DFT results

NaSrYBr6 (space group P-31c)
functional: r²SCAN+rVV10 shifted to the HSE06 gap
long-wavelength limit of the optical refractive index n∞: 1.77
ε∞: 3.15
refractive index at 589 nm: 1.81
long-wavelength birefringence: 0.017
birefringence (λ = 589 nm): 0.018
Abbe's number: 31

C14H10FNOS (space group P-1)
functional: r²SCAN+rVV10 shifted to the HSE06 gap
long-wavelength limit of the optical refractive index n∞: 1.95
ε∞: 3.79
refractive index at 589 nm: 2.06
long-wavelength birefringence: 0.732
birefringence (λ = 589 nm): 0.934
optical absorption edge at 1 μm⁻¹ (direct transitions only): 3.36 eV

La3MnGa5O14 (space group P321)
functional: r²SCAN+U shifted to the HSE06 gap
long-wavelength limit of the optical refractive index n∞: 1.96
ε∞: 3.82
refractive index at 589 nm: 2.00
long-wavelength birefringence: 0.037
birefringence (λ = 589 nm): 0.043
Abbe's number: 30

Ba5SiSb2 (space group Pnma)
functional: r²SCAN+rVV10 shifted to the HSE06 gap
long-wavelength limit of the optical refractive index n∞: 3.47
ε∞: 12.0
refractive index at 589 nm: 3.55
long-wavelength birefringence: 0.193
birefringence (λ = 589 nm): 0.373
optical absorption edge at 1 μm⁻¹ (direct transitions only): 1.00 eV

Ba2ZnS2F2 (space group P-4m2)
functional: r²SCAN shifted to the HSE06 gap
long-wavelength limit of the optical refractive index n∞: 2.05
ε∞: 4.19
refractive index at 589 nm: 2.12
long-wavelength birefringence: 0.076
birefringence (λ = 589 nm): 0.093
Abbe's number: 20

HgGa4As4S (space group R3m)
functional: r²SCAN shifted to the HSE06 gap
long-wavelength limit of the optical refractive index n∞: 3.21
ε∞: 10.3
refractive index at 589 nm: 3.63
long-wavelength birefringence: 0.050
birefringence (λ = 589 nm): 0.167
optical absorption edge at 1 μm⁻¹ (direct transitions only): 1.18 eV

CdCr2SnO6 (space group R3)
functional: r²SCAN+U shifted to the HSE06 gap
long-wavelength limit of the optical refractive index n∞: 2.13
ε∞: 4.52
refractive index at 589 nm: 2.19
long-wavelength birefringence: 0.035
birefringence (λ = 589 nm): 0.036
Abbe's number: 26

K3NpO4(O2)2 (space group P21/c)
functional: r²SCAN shifted to the HSE06 gap
long-wavelength limit of the optical refractive index n∞: 1.74
ε∞: 3.02
refractive index at 589 nm: 1.82
long-wavelength birefringence: 0.126
birefringence (λ = 589 nm): 0.120
optical absorption edge at 1 μm⁻¹ (direct transitions only): 2.57 eV

Tl3Fe2Br8 (space group P1)
functional: r²SCAN+U+rVV10 shifted to the HSE06 gap
long-wavelength limit of the optical refractive index n∞: 2.08
ε∞: 4.34
refractive index at 589 nm: 2.23
long-wavelength birefringence: 0.067
birefringence (λ = 589 nm): 0.111
optical absorption edge at 1 μm⁻¹ (direct transitions only): 1.76 eV

MgNbRuGa (space group F-43m)
functional: r²SCAN shifted to the HSE06 gap
long-wavelength limit of the optical refractive index n∞: 4.90
ε∞: 24.0
refractive index at 589 nm: 6.17
optical absorption edge at 1 μm⁻¹ (direct transitions only): 1.66 eV
calculated offset of the absorption onset above the band gap: 0.65 eV
optical absorption edge at 10 μm⁻¹ (direct transitions only): 1.71 eV

K3CeAc2Se6 (space group C2/m)
functional: r²SCAN+rVV10 shifted to the HSE06 gap
long-wavelength limit of the optical refractive index n∞: 2.01
ε∞: 4.06
refractive index at 589 nm: 2.07
long-wavelength birefringence: 0.087
birefringence (λ = 589 nm): 0.099
Abbe's number: 27

Na2CdPuSe4 (space group P2/m)
functional: r²SCAN+rVV10 shifted to the HSE06 gap
long-wavelength limit of the optical refractive index n∞: 2.71
ε∞: 7.35
refractive index at 589 nm: 2.65
long-wavelength birefringence: 0.365
birefringence (λ = 589 nm): 0.245
optical absorption edge at 1 μm⁻¹ (direct transitions only): 1.26 eV

Li2Pb(OH)6 (space group P21/c)
functional: r²SCAN shifted to the HSE06 gap
long-wavelength limit of the optical refractive index n∞: 1.70
ε∞: 2.89
refractive index at 589 nm: 1.73
long-wavelength birefringence: 0.044
birefringence (λ = 589 nm): 0.049
Abbe's number: 31

Tl2PbNpF8 (space group I-4m2)
functional: r²SCAN shifted to the HSE06 gap
long-wavelength limit of the optical refractive index n∞: 1.73
ε∞: 3.00
refractive index at 589 nm: 1.76
long-wavelength birefringence: 0.000
birefringence (λ = 589 nm): 0.000
Abbe's number: 39

C14H9BrOS (space group P21)
functional: r²SCAN+rVV10 shifted to the HSE06 gap
long-wavelength limit of the optical refractive index n∞: 1.89
ε∞: 3.57
refractive index at 589 nm: 1.95
long-wavelength birefringence: 0.082
birefringence (λ = 589 nm): 0.092
Abbe's number: 21

francisite-type BiCu3O2(SeO3)2I
functional: r²SCAN+rVV10 shifted to the HSE06 gap
long-wavelength limit of the optical refractive index n∞: 2.16
ε∞: 4.68
refractive index at 589 nm: 2.30
long-wavelength birefringence: 0.120
birefringence (λ = 589 nm): 0.191
optical absorption edge at 1 μm⁻¹ (direct transitions only): 2.68 eV

ScWO4 (space group Cmmm)
functional: r²SCAN+U shifted to the HSE06 gap
long-wavelength limit of the optical refractive index n∞: 2.31
ε∞: 5.33
refractive index at 589 nm: 2.44
long-wavelength birefringence: 0.268
birefringence (λ = 589 nm): 0.338
optical absorption edge at 1 μm⁻¹ (direct transitions only): 3.30 eV

KCa2NpBr8 (space group P2/m)
functional: r²SCAN+rVV10 shifted to the HSE06 gap
long-wavelength limit of the optical refractive index n∞: 1.72
ε∞: 2.97
refractive index at 589 nm: 1.75
long-wavelength birefringence: 0.029
birefringence (λ = 589 nm): 0.034
Abbe's number: 39

KCuZrSe3 (space group Cmcm)
functional: r²SCAN shifted to the HSE06 gap
long-wavelength limit of the optical refractive index n∞: 2.89
ε∞: 8.35
refractive index at 589 nm: 3.48
long-wavelength birefringence: 0.594
birefringence (λ = 589 nm): 1.162
optical absorption edge at 1 μm⁻¹ (direct transitions only): 1.06 eV

Au2SbS2 (space group C2/m)
functional: r²SCAN+rVV10 shifted to the HSE06 gap
long-wavelength limit of the optical refractive index n∞: 3.15
ε∞: 9.95
refractive index at 589 nm: 3.70
long-wavelength birefringence: 0.153
birefringence (λ = 589 nm): 0.216
optical absorption edge at 1 μm⁻¹ (direct transitions only): 1.63 eV

Tl2GeBr4 (space group C2/m)
functional: r²SCAN+rVV10 shifted to the HSE06 gap
long-wavelength limit of the optical refractive index n∞: 2.41
ε∞: 5.83
refractive index at 589 nm: 2.61
long-wavelength birefringence: 0.140
birefringence (λ = 589 nm): 0.193
optical absorption edge at 1 μm⁻¹ (direct transitions only): 2.44 eV

K2NaPuCl6 (space group P21/c)
functional: r²SCAN+rVV10 shifted to the HSE06 gap
long-wavelength limit of the optical refractive index n∞: 1.61
ε∞: 2.58
refractive index at 589 nm: 1.62
long-wavelength birefringence: 0.003
birefringence (λ = 589 nm): 0.004
Abbe's number: 56

TlH4Cl (space group C2/m)
functional: r²SCAN shifted to the HSE06 gap + spin-orbit coupling
long-wavelength limit of the optical refractive index n∞: 1.85
ε∞: 3.43
refractive index at 589 nm: 1.93
long-wavelength birefringence: 0.272
birefringence (λ = 589 nm): 0.333
Abbe's number: 14

K3TaO4 (space group Fmm2)
functional: r²SCAN shifted to the HSE06 gap
long-wavelength limit of the optical refractive index n∞: 1.67
ε∞: 2.80
refractive index at 589 nm: 1.69
long-wavelength birefringence: 0.018
birefringence (λ = 589 nm): 0.019
Abbe's number: 47